Simulation summary

ordered InSe0.5S0.5 (P2/m); AM05; unit cell volume (8 atoms) 202.3 Å³
Al3InN3As (Pm); DFT (PBEsol); cell volume V (Z = 1) 113.1 Å³
MnCrV4 (P4/mmm); DFT (PBEsol); cell volume V 72.37 Å³; number of atoms in the cell 6; volume per atom 12.06 Å³
PbCs2Cl2Br2 (I4/mmm); DFT (PBEsol); volume of the unit cell 558.0 Å³; number of formula units Z 2
SnPdZr (F-43m); DFT (r2SCAN); cell volume 257.2 Å³; number of formula units Z 4
ordered ZnTe0.25Se0.625S0.125 (P3m1); DFT (r2SCAN); unit cell volume (16 atoms) 380.2 Å³
OsLaSr2O6 (P21/c); DFT (r2SCAN); unit cell volume (20 atoms) 295.8 Å³; volume per atom 14.79 Å³
ReMo2Hf3Ge3 (Amm2); DFT (PBEsol); cell volume (Z = 2) 297.4 Å³